* Si: the Si(001) surface with 1 B, 4 P and 1 H added, structure 9caa70: PBEsol total energy change from the initial state 0.62 eV
* MgO: MgO with 1 C, 1 O and 3 H added, and 1 Mg removed, in charge state +1, structure 702e6a: r2SCAN total energy change from the initial state -0.21 eV